With GGA-PBEsol, we obtain for InCdIrSr$_2$ (Cm) a unit cell volume of 554.7 Å³, a number of formula units Z of 4 and a volume per atom of 27.73 Å³.
With PET-OMat-S (machine-learned potential), we obtain for Cu$_4$CoFeTa$_2$ (Cmmm) a unit cell volume (16 atoms) of 206.0 Å³.